Simulation summary

Mg4P6N12Te (I-43m)
functional: DFT-r2SCAN
B/G ratio: 2.05
longitudinal sound velocity: 8.85 km/s
transverse acoustic velocity: 4.81 km/s
average speed of sound: 5.36 km/s
Debye temperature TD: 680 K
minimum lattice contribution to the thermal conductivity: 1.9 W/m-K

La2Ir4GaPb3 (P-4m2)
functional: SevenNet-0 (machine-learned potential)
remark: doubtful: it relaxed to a cell whose proportions differ from the given one's by over 8%
E_form: -0.31 eV atom⁻¹